1. zirconium carbide (100)/lanthanum oxyorthosilicate (101̄) interface: r2SCAN+rVV10 shortest distance across 2.17 Å, interface dipole 0.739 eV
2. Pnma Ni3B(010) on P63/mmc LiNbO2(0001): r2SCAN+rVV10 shortest distance across 2.01 Å, interface dipole 3.03 eV
3. Ia-3d Y3Al5O12(110) on I4/mmm Bi2O2Se(103): r2SCAN+rVV10 shortest distance across 1.79 Å
4. lithium zinc nitride (110)/cubic carbon (110) interface: r2SCAN+rVV10 shortest distance across 1.36 Å
5. tungsten mononitride (101̄0)/tetragonal germanium dioxide (100) interface: r2SCAN+rVV10 shortest distance across 1.99 Å, interface dipole -0.72 eV
6. tantalum carbide (100)/thallium fluoride (001) interface: r2SCAN+rVV10 shortest distance across 2.09 Å, interface dipole 0.54 eV
7. nickel arsenide (101̄0)/lanthanum zirconate (110) interface: r2SCAN+rVV10 shortest distance across 1.80 Å, interface dipole 1.57 eV
8. Pm-3m ScPt(110) on P-4m2 InGaSb2(100) [zincblende (110)]: r2SCAN+rVV10 shortest distance across 2.72 Å, interface dipole -0.77 eV
9. zirconium nitride (100)/AlO₂H (100) interface: r2SCAN+rVV10 shortest distance across 1.69 Å, interface dipole 0.182 eV
10. Sc₃InN (110)/trigonal silicon nitride (101̄0) interface: r2SCAN+rVV10 shortest distance across 1.99 Å, interface dipole -1.17 eV
11. P-43m Cu3TaS4(110) on Pn-3m SiC2N4(110): r2SCAN+rVV10 shortest distance across 1.91 Å
12. tantalum carbide (100)/Al₄SiC₄ (101̄0) interface: r2SCAN+rVV10 shortest distance across 1.53 Å, interface dipole -0.12 eV